Calculated properties

r2SCAN gives Zr6Co16Si7 (space group Fm-3m) an energy above the convex hull of 0.0 meV per atom, an atomisation energy per atom of 5.51 eV per atom, a DOS at the Fermi level of 0.43 per eV per atom, a γ<sub>band</sub> of 29.9 mJ/(mol K²) and a crystal density of 7.61 g/cm³.

r2SCAN gives tetragonal FePd<sub>3</sub>Al<sub>4</sub> (space group P4/mmm) an energy above the convex hull of 36 meV per atom, an atomisation energy per atom of 4.64 eV per atom, a DOS at the Fermi level of 0.35 per eV per atom, a γ<sub>band</sub> of 6.56 mJ/(mol K²) and a crystal density of 7.34 g/cm³.

r2SCAN+U gives orthorhombic EuCrO<sub>3</sub> (space group Pnma) an energy above the convex hull of 0.0 meV per atom, a DOS at the Fermi level of 0.41 per eV per atom, a γ<sub>band</sub> of 4.80 mJ/(mol K²) and a crystal density of 7.47 g/cm³. In the lab, it shows a density of 7.604 g/cm³ (perovskite, from unit-cell volume).

r2SCAN gives monoclinic K<sub>2</sub>Cu<sub>4</sub>Am<sub>4</sub>S<sub>9</sub> (space group C2/m) an energy above the convex hull of 8 meV per atom, an atomisation energy per atom of 4.22 eV per atom, a DOS at the Fermi level of 0.46 per eV per atom, a γ<sub>band</sub> of 20.3 mJ/(mol K²), a crystal density of 6.29 g/cm³ and a heat of formation with spin-orbit effects included of -1.457 eV per atom.